| Compound | Symmetry | Theory | Result |
|---|---|---|---|
| AgHgSI | P2$_{1}$2$_{1}$2$_{1}$, No. 19 | r2SCAN+rVV10 | unit cell volume (16 atoms) 461.3 Å³ |
| TiSnS$_{2}$Se$_{2}$ | Pm, No. 6 | PBE+D3(BJ) | unit cell volume (6 atoms) 133.7 Å³; volume per atom 22.28 Å³ |
| CaPb$_{3}$ | Pm-3m, No. 221 | SCAN | unit cell volume (Z = 1) 116.3 Å³ |
| TiSiC$_{2}$ | P-4m2, No. 115 | r²SCAN | unit cell volume 47.01 Å³; number of formula units Z 1 |